First-principles data

crystal & space group & functional & result \\
\hline
SrPtSn & P2$_1$3, No. 198 & SG4 & unit cell volume 334.4 Å³; number of atoms in the cell 12 \\
Si & - & PET-OMat-S (machine-learned potential) & unit cell volume 163.4 Å³; number of atoms in the cell 8 \\
Li2TlAlO4 & I-42m & r2SCAN & unit cell volume 183.8 Å³; number of atoms in the cell 16 \\
Na$_2$Al$_2$Si$_3$C$_5$ & R3m, No. 160 & HSE06 & unit cell volume (hexagonal axes) 424.4 Å³; number of atoms in the cell 36; volume per atom 11.79 Å³ \\
N-Nb$_2$O$_5$ & - & PBEsol & unit cell volume 1573 Å³; number of formula units Z 16 \\
BiB2O4F & P32 & HSE06 & unit cell volume 255.4 Å³; number of formula units Z 3 \\
MgZnSSe & R3m, No. 160 & PET-MAD-S 1.6 (machine-learned potential) & unit cell volume (hexagonal axes) 273.0 Å³; number of atoms in the cell 12; volume per atom 22.75 Å³ \\
cubic Si$_3$N$_4$ & - & revPBE+D3 & unit cell volume (Z = 8) 458.1 Å³ \\
vacancy-ordered double perovskite Rb2TeBr6 & Fm-3m & PET-OMat-S (machine-learned potential) & unit cell volume 1378 Å³; number of atoms in the cell 36; volume per atom 38.28 Å³ \\
Ir$_{11}$Zn$_6$B$_5$ & Pmm2, No. 25 & r2SCAN & unit cell volume 273.2 Å³; number of atoms in the cell 22; volume per atom 12.42 Å³ \\
Ba$_4$Nb$_3$O$_{10}$ & I4/mmm, No. 139 & r2SCAN & unit cell volume (Z = 2) 501.5 Å³ \\
FeCoRh & I4mm & r2SCAN & unit cell volume (6 atoms) 75.00 Å³ \\
Ca$_3$Nb$_3$Ir$_6$Al$_2$Zn & F222, No. 22 & PBEsol+SOC & unit cell volume 1131 Å³; number of formula units Z 4 \\
BN & F-43m & r2SCAN & unit cell volume (8 atoms) 47.04 Å³; volume per atom 5.880 Å³ \\
HfGeN$_2$O & I4mm, No. 107 & MS-B86bl & unit cell volume (10 atoms) 153.8 Å³; volume per atom 15.38 Å³ \\
Hf$_2$PtNiGe$_2$ & R3m, No. 160 & CAM-B3LYP & unit cell volume (hexagonal axes) 323.3 Å³; number of atoms in the cell 18; volume per atom 17.96 Å³ \\
Sc$_3$Pd$_2$Mg$_3$Si & P$\bar{6}$2m, No. 189 & LDA & unit cell volume 163.6 Å³; number of formula units Z 1 \\
Cs$_3$Sb$_2$Br$_9$ & P$\bar{3}$m1, No. 164 & r²SCAN+rVV10 & unit cell volume 513.1 Å³; number of atoms in the cell 14; volume per atom 36.65 Å³ \\
wurtzite CdS & P63mc & PBEsol & unit cell volume (4 atoms) 98.45 Å³ \\
Li$_3$TlF$_6$ & R3, No. 146 & r2SCAN & unit cell volume (hexagonal axes, 30 atoms) 324.6 Å³; volume per atom 10.82 Å³ \\
Zn$_3$S$_2$Se & R3m, No. 160 & Stillinger-Weber (force field) & unit cell volume (hexagonal axes) 375.7 Å³; number of atoms in the cell 18 \\
SnSi$_2$ & I$\bar{4}$m2, No. 119 & PET-OMat-S (machine-learned potential) & unit cell volume 301.4 Å³; number of formula units Z 4 \\
TlHfS$_2$Cl & P2$_1$/m, No. 11 & OFR2 & unit cell volume (10 atoms) 254.5 Å³ \\
InSbSe$_4$ & Cmmm, No. 65 & MACE-MPA-0 (machine-learned potential) & unit cell volume 344.1 Å³; number of formula units Z 2 \\